At the PBEsol level, YScIn2N4 [I-4m2] shows an average volume per atom of 12.7 Å³ per atom. At the MACE-MPA-0 (machine-learned potential) level, FeIr3 [Pm-3m] ((111) plane strained biaxially by +2.25%) shows an average volume per atom of 14.5 Å³ per atom.